Computed values

compound, space group, theory, remark, result
Ca4H6BrCl, C2/m, r2SCAN+D3(BJ), -, unit cell volume (24 atoms) 340.3 Å³; volume per atom 14.18 Å³
YScN2, R-3m, PET-MAD-S 1.6 (machine-learned potential), -, "unit cell volume (hexagonal axes, 12 atoms) 155.9 Å³"
InGa2PAs2, Imm2, DFT (PBEsol), -, unit cell volume 281.8 Å³; number of atoms in the cell 12
Zn2BeO3, Cmc21, DFT (PBE), -, unit cell volume 244.8 Å³; number of formula units Z 4; volume per atom 10.20 Å³
HfZr2TiSe8, C2/m, HSE06+D3, -, unit cell volume 618.0 Å³; number of formula units Z 2
KBaCeTaO6, F-43m, r2SCANh, -, unit cell volume (40 atoms) 602.0 Å³
In2B2P3As, P3m1, PET-MAD-S 1.6 (machine-learned potential), -, unit cell volume (Z = 1) 138.3 Å³
BaTiMnBi2O, Pmmm, r2SCAN meta-GGA, doubtful, unit cell volume (6 atoms) 145.8 Å³; volume per atom 24.29 Å³
Fe2CoPt6Ni3, C2/m, SevenNet-0 (machine-learned potential), -, unit cell volume (24 atoms) 324.8 Å³
MnSn2, I4/mcm, CHGNet 0.3.0 (machine-learned potential), -, unit cell volume 237.9 Å³; number of formula units Z 4
LuPd4, I4/m, DFT (PBEsol), -, unit cell volume 160.5 Å³; number of atoms in the cell 10; volume per atom 16.05 Å³
Ca3Ge2Si(BO3)6, P-1, r2SCAN meta-GGA, -, unit cell volume 294.3 Å³; number of formula units Z 1